First-principles data

[r²SCAN+rVV10 and r²SCAN] tetragonal ThP2S6 (P4_2/m, #84): average longitudinal optical (LO) phonon energy = 31 meV
[PBE0-1/3] trigonal zirconium titanium sulfide Zr2TiS6 (P-31m, #162), P-31m atomic arrangement with 67% mixed pairs: computed bandgap energy = 2.5 eV
[r2SCAN meta-GGA] orthorhombic barium platinum germanide Ba2PtGe (Amm2, #38): unscreened Drude plasma frequency ħω_p = 2.26 eV, lowest bare plasma energy over all polarisations = 1.16 eV, lowest plasmon energy = 8.90 eV, percentage of solar radiation absorbed by an opaque slab = 58 %, light transmittance τv of a 10 nm layer = 39 %, bandwidth of hyperbolic dispersion = 0.00 eV
[r²SCAN+rVV10] monoclinic Mg2Sn2AsP3 (C2, #5): elastic modulus c11 = 99.4 GPa, elastic modulus c12 = 50.3 GPa, elastic modulus c13 = 36.4 GPa, elastic modulus c22 = 84.3 GPa, elastic modulus c23 = 49.3 GPa, elastic modulus c33 = 101 GPa
[r²SCAN+D3(BJ)] triclinic GaAl5N3As3 (P1, #1), neutral N vacancy (V_N) (site 1 of 3), 24-atom cell, chemical potentials of the pure elements (remark: doubtful: it includes the strain energy of another functional's geometry): ΔEf = 3.0 eV
[r²SCAN+rVV10] orthorhombic mercury telluride HgTe (Pnma, #62): elastic modulus c44 = 10.8 GPa, elastic modulus c55 = 14.3 GPa, elastic modulus c66 = 6.8 GPa
[r2SCAN meta-GGA] hexagonal titanium indium carbide Ti3InC2 (P6_3/mmc, #194): reflectivity (450 nm) = 52 %, reflectivity (550 nm) = 47 %, reflectivity (633 nm) = 51 %, reflectivity (650 nm) = 50 %
[r²SCAN+rVV10] orthorhombic copper tungsten oxide CuW2O6 (Immm, #71): D_calc = 8.55 g cm⁻³, energy relative to the most stable decomposition products = 84 meV per atom, E_coh per atom = 6.21 eV/atom, DOS(EF) = 0.19 per eV per atom
[r2SCAN meta-GGA] tetragonal Hf-Ti-Co-In compound HfTiCoIn (P4mm, #99): magnetic moment per atom = 0.4 μ_B/atom
[r²SCAN+rVV10] Fm-3m Pt(111) on Cmcm MgTi2O5(001): d_min (film–substrate) = 2.02 Å, interfacial dipole = 0.935 eV
[r²SCAN+rVV10] R-3m NaHoS2(0001) on Cmcm AgCuS(100), fit 3: interfacial work of separation = 0.535 J/m2, d_min (film–substrate) = 2.60 Å, interfacial dipole = -2.23 eV
[r2SCAN meta-GGA] hexagonal Nb-Ir-Ga compound NbIrGa (P-6m2, #187): optical dielectric constant (real part, 633 nm) = 22, ε″(633 nm) = 21